DFT results

At the anisotropic Eliashberg theory in r²SCAN level, orthorhombic Nb3GaC in Cmcm, orthorhombic shows a superconducting temperature by anisotropic Eliashberg theory in r2SCAN of 2.1 K.

At the anisotropic Eliashberg theory in r²SCAN level, Pd3Te4 in Fd-3m shows a superconducting temperature by anisotropic Eliashberg theory in r2SCAN of 0.4 K. In experiments on Pd1.5Te2 (alloy), the superconducting temperature is 2.21 K.